Crystal, Symmetry, Case, Method, Remark, Result
Gd4Se3S4, C2/m, -, r²SCAN+rVV10, -, effective electron mass m*e (∥ [101]) 0.37 m_e; effective electron mass in the b direction 1.0 m_e; effective electron mass m*e (∥ [10−1]) 5.0 m_e
MgTi2VO6 (magnesium titanium vanadium oxide), "R3, No. 146", -, r²SCAN+U, -, dNN(Ti–O) 1.87 Å; dNN(Mg–O) 2.03 Å; dNN(V–O) 2.09 Å
MgMnIn4Se8 (magnesium manganese indium selenide), "R3m, No. 160", -, GGA-PBEsol, not the ground state, density of states within about 0.4 eV of the Fermi energy 0.156 states/eV per atom; spin polarization near the Fermi level 51.69 %; highest spin magnetic moment among all atomic sites 4.205 Bohr magnetons
Nb6In3C4, P-6m2, -, r²SCAN, -, magnetic moment 0.00 μB/atom
YTi2N3 (yttrium titanium nitride), "I4/mmm, No. 139", -, HSE, -, calculated band gap Eg 0.00 eV
Ba3NiIr2O9, P63/mmc, -, r²SCAN, -, total DOS at the Fermi energy calculated with SOC 0.29 per eV per atom
TlPbSbCl6, "P-31c, No. 163", -, r²SCAN+rVV10, -, energy offset between the first and second valence bands 0.37 eV
La-Pt-In compound La3PtIn, "P2_1/m, No. 11", -, r²SCAN, -, ΔHf -0.73 eV/atom
AgSCl5, "Imma, No. 74", -, r²SCAN+rVV10, -, hull distance 89 meV atom⁻¹; atomisation energy per atom 2.19 eV/atom; mass per unit volume 2.75 g/cm3
Rb4GeSiS6, "Cm, No. 8", -, r²SCAN, -, r2SCAN gap without SOC 2.81 eV
CdGaSbSe, "R3m, No. 160", Sb monovacancy (V_Sb), r²SCAN+rVV10 with HSE06 band edges, further charges may be stable, "E_ZPL (hole capture, initial charge -3) 0.62 eV; structural relaxation energy after a defect of charge -3 captures a hole 0.15 eV; average vibrational quantum for hole capture by a center of charge -3 16 meV; lower limit of the Huang-Rhys parameter for hole capture at q = -3 9.5; classical barrier for nonradiative hole capture in charge state -3 0.37 eV; vertical emission energy for radiative hole capture by the -3 state 0.47 eV"
Ca3Al4Si2 (calcium aluminum silicide), "C2/m, No. 12", -, r²SCAN, -, mean Bader charge on calcium atoms 1.38 e; mean Bader charge on silicon atoms -2.53 e
BeGeAs2, I-42d, -, HSE06+SOC, -, intrinsic a-axis conductivity normalised by the relaxation time τ at 600 K 4.7e-05 ×10¹⁸ per Ω m s; intrinsic a-axis conductivity normalised by the relaxation time τ at 900 K 0.0045 ×10¹⁸ per Ω m s; ratio of c-axis electrical conductivity to relaxation time at 600 K without doping 3.3e-05 ×10¹⁸ per Ω m s; ratio of c-axis electrical conductivity to relaxation time at 900 K without doping 0.0033 ×10¹⁸ per Ω m s
Fe2Rh3Si (iron rhodium silicide), "P4/nmm, No. 129", -, r²SCAN, -, bulk modulus K 220 GPa
polar orthorhombic hafnium dioxide, "Pca2_1, No. 29", O monovacancy next to a Sc-on-Hf substitution (V_O–Sc_Hf), HSE, -, "pairing energy (EF at midgap, positive means attraction) 0.82 eV; pairing energy (neutral pair from neutral constituents, positive means attraction) 3.63 eV"
Mn-Rh-Ni-Al compound MnRhNiAl, "Pmmm, No. 47", at the lattice parameters of MnRhNiGa, HSE, -, density of states within about 0.2 eV of the Fermi energy 0.221 states/eV per atom; spin polarization near the Fermi level -7.84 %; highest spin magnetic moment among all atomic sites 4.112 Bohr magnetons
Sr6MgMo3O14 (strontium magnesium molybdenum oxide), "P1, No. 1", -, r²SCAN+U, -, mass per unit volume 5.44 g/cm3
monoclinic HfS3(001) on half-Heusler LiZnN(110), -, -, r²SCAN+rVV10, -, separation work 0.90 J m⁻²; shortest nearest-neighbor distance across the interface 2.63 Å
Ti2Cr2N3, I4/mmm, +2.25% shear strain between [110] and [001], PBEsol+DMFT, -, max. long-lived d moment (PM state) 1.182 Bohr magnetons; maximum instantaneous local moment of a d shell 2.273 Bohr magnetons; effective mass enhancement 2.291
CdS(10-10) with a ZrCr2 overlayer, -, -, r²SCAN, -, interfacial energy γ 0.18 J m⁻²
cryolite-type Na3ScCl6, -, -, r²SCAN, -, number of electrons in occupied 3d states per Sc atom 1.5; number of electrons in occupied 3p states per Cl atom 5.6; occupied Cl 3p band centre relative to the VBM -1.13 eV
Ba-La-Sn compound BaLaSn, "I4/mmm, No. 139", -, r²SCAN, -, reflectivity (450 nm) 44 %; reflectivity (550 nm) 41 %; reflectivity (633 nm) 40 %; reflectivity (650 nm) 39 %
amorphous Al63Li27B10 oxide, -, -, r²SCAN+rVV10, a learned potential made the glass, mass density ρm 2.732 g/cm3; Young's modulus E 118.384 GPa; average number of nearest neighbors per cation 4.157; bond length averaged over all bonds 1.818 Å; formation energy per atom (E_form) -2.985 eV/atom
In4SbAsP2, "I-4, No. 82", -, r²SCAN+rVV10, -, mean atomic volume 28.2 Å³ per atom